Computed values

When LaNiGe2Si [I4mm] is calculated with DFT-r2SCAN, the conventional cell volume (Z = 2) is 181.5 Å³ and the volume per atom is 18.15 Å³.

We ran r2SCAN+rVV10 on PrNdTe [I4/mmm] and found that its conventional cell volume is 363.5 Å³ and its number of atoms in the cell is 12.

We ran DFT-PBE on MgAl [R-3m] and found that its conventional cell volume (hexagonal axes) is 117.0 Å³, its number of atoms in the cell is 6 and its volume per atom is 19.50 Å³.

When IrAsTe [P2_13] is calculated with DFT-r2SCAN, the conventional cell volume (Z = 4) is 238.8 Å³.

We ran CHGNet 0.3.0 (machine-learned potential) on K4TiCO6 [C2] (remark: doubtful) and found that its conventional cell volume (24 atoms) is 414.7 Å³ and its volume per atom is 17.28 Å³.

We ran DFT-r2SCAN on CaAl4 [Fmmm] and found that its conventional cell volume is 419.7 Å³ and its number of atoms in the cell is 20.

We ran GFN1-xTB (tight binding) on In3Ga2P4Sb [R3m] and found that its conventional cell volume (hexagonal axes) is 776.7 Å³ and its number of formula units Z is 3.

We ran DFT-HSE06 on Au7Cu [I4/mmm] and found that its conventional cell volume (Z = 2) is 271.0 Å³.

We ran r2SCAN+rVV10 on dimorphite (As4S3) [Pnma] and found that its conventional cell volume (Z = 4) is 730.0 Å³.

When PdPbS4 [C2/m] is calculated with r2SCAN+rVV10, the conventional cell volume (Z = 2) is 252.7 Å³.

We ran DFT-r2SCAN on Ge3Si [Pmma] and found that its conventional cell volume is 176.3 Å³ and its number of atoms in the cell is 8.

We ran MACE-MPA-0 (machine-learned potential) on TiWCu2 [P4/mmm] and found that its conventional cell volume (4 atoms) is 57.10 Å³.

We ran r2SCAN+U on Ra2CuTeO6 [C2/m] and found that its conventional cell volume is 596.0 Å³ and its number of atoms in the cell is 40.

We ran DFT-PBEsol on silver chromate [Pnma] and found that its conventional cell volume (28 atoms) is 374.1 Å³.

We ran DFT-r2SCAN on ZnGa2STeSe2 [P1] and found that its conventional cell volume is 175.3 Å³, its number of formula units Z is 1 and its volume per atom is 25.04 Å³.

We ran r2SCAN+rVV10 on Cs7K2Ag3As2I6 [R-3m] and found that its conventional cell volume (hexagonal axes, 120 atoms) is 4728 Å³.